Computed values

Crystal, Symmetry, System, Functional, Remark, Result
Cu5In, C2/m, (001)-plane biaxial strain: +3%, DFT-PBEsol, -, "density of states within about 0.2 eV of the Fermi energy 0.320 states/eV per atom; strain energy Es 14.83 meV atom⁻¹; average in-plane normal stress (+ tensile, − compressive) 5.483 GPa"
CoSb2O4, P42/m, -, r2SCAN+U and PBEsol+U, -, wavenumber of the highest-lying longitudinal polar phonon 709 cm^-1
Be2SeS, I-42d, -, DFT-HSE06, -, V/N 16 Å³ per atom
YZnIn2, C2/m, -, r2SCAN+D3(BJ)-ATM, -, V/N 22 Å³ per atom
Na3Cu2O4, P21/c, -, DFT-r2SCAN, -, splitting between the top valence band and the next same-spin band 0.00 eV
Na2TlNbO4, I-42m, +2% biaxial strain in the (110) plane, mBJ, -, conduction-band effective mass 0.84 m_e
MnV4Se8, F-43m, "(100) surface, ending in 2 Se over 2 Se and 2 V", DFT-r2SCAN, -, unoccupied surface-state depth (Ec − Ess) 0.17 eV; direction-averaged surface stress (tensile positive) 1.3 N/m
AgAlSiS4, I-4, -, DFT-r2SCAN, -, electronic contribution to the dielectric constant 4.95; ionic dielectric constant 2.41; index of refraction 2.22; birefringence Δn 0.015; sub-gap reflectivity R 0.144; electronic part of the polarisability (αel) 21.0 Å³ per formula unit
TbRh2Ge2, I4/mmm, -, DFT-r2SCAN, -, L* value 75; CIELAB a* 2; colour coordinate b* 6; CIELAB chroma 7
Tl2Zn(SO4)2·6H2O, P21/c, -, DFT-r2SCAN, -, shear modulus 9.5 GPa; Young's modulus E 25.7 GPa; Poisson's ratio σ 0.35; crystallographic density Dx 3.81 g/cc; incompressibility K 28.3 GPa; A^U 0.98
CaRuO4, Pbcn, -, DFT-r2SCAN, -, per-axis rms displacement of Ca atoms from equilibrium at 298 K 0.103 Å; per-axis rms displacement of Ru atoms from equilibrium at 298 K 0.087 Å; per-axis rms displacement of O atoms from equilibrium at 298 K 0.111 Å
ordered Bi2Te1.5Se1.5, Cm, -, r2SCAN + spin-orbit coupling, "The undoped crystal's own electrons and holes change the coefficient by 10 μV/K or more up to 10¹⁸ per cm³ at 300 K, up to 10¹⁹ at 600 K and up to 10²⁰ at 900 K, and the second set's often at heavier doping and lower temperature too. Those values, of which some even have their sign reversed, hang on the gap, and on giving electrons and holes the same relaxation time. r2SCAN usually makes a gap too narrow. HSE06 gives these bands a gap of 0.21 eV", undoped thermopower S at room temperature with relaxation time inversely proportional to the DOS -267 μV/K; undoped thermopower S at 600 K with relaxation time inversely proportional to the DOS -176 μV/K; undoped thermopower S at 900 K with relaxation time inversely proportional to the DOS -139 μV/K
CuNbF6, Fm-3m, electrons as charge carriers, HSE06 + spin-orbit coupling, "The electrons are so heavy that they may hop rather than move in bands, which the calculation assumes", absolute Seebeck coefficient S(T = 900 K) at doping level N = 1e+18 cm⁻³ -849 μV/K; absolute Seebeck coefficient S(T = 900 K) at doping level N = 1e+19 cm⁻³ -693 μV/K; absolute Seebeck coefficient S(T = 900 K) at doping level N = 1e+20 cm⁻³ -495 μV/K; absolute Seebeck coefficient S(T = 900 K) at doping level N = 1e+21 cm⁻³ -295 μV/K
Ni6AgAl, P4/mmm, -, DFT-r2SCAN, -, unscreened plasma energy of the conduction electrons 5.06 eV; minimum unscreened plasma energy over polarizations 4.88 eV; −Re(ε)/Im(ε) at a wavelength of 633 nm 0.62; fraction of incident sunlight absorbed by an opaque specimen 30 %; light transmittance τv of a 10 nm layer 25 %; bandwidth of hyperbolic dispersion 0.00 eV
Zr2Rh2BiSb, Pm, -, r2SCAN shifted to the HSE06 gap, -, refractive index nb at 589 nm 5.29; principal refractive index at 589 nm (axis inclined 44° to c) 5.31; refractive index at 589 nm for light polarized at 25° to a 5.33
In2VTe4, P-3m1, -, r2SCAN+rVV10, -, E_vac − E_CBM (monolayer) 3.80 eV; single-layer total magnetization 3 μB per formula unit; monolayer thickness excluding van der Waals radii 10.87 Å; layer strain upon isolation from the bulk 0.0 %; center-to-center distance between adjacent layers in the bulk 14.26 Å; shortest interlayer contact 4.20 Å